First-principles data

2H delafossite silver aluminium oxide, +2.25% shear, axes [0001] and [11-20] by SOGGA11 -> electron effective mass 0.51 m_e
bismuth iron oxide in #6 by r2SCAN+U -> electron effective mass 0.41 m_e
SnAg2BaSe4 in #23 by r2SCAN+rVV10 -> electron effective mass 0.28 m_e
ordered Na0.5Li0.5In0.5Ga0.5S2 in #5 by r²SCAN -> electron effective mass 0.33 m_e